crystal	symmetry	theory	net magnetic moment [μB/formula unit]
LiH2SeI	P2_1	r²SCAN+D4	0.00
AlO(NO3)	Cmcm	r²SCAN+rVV10	0.00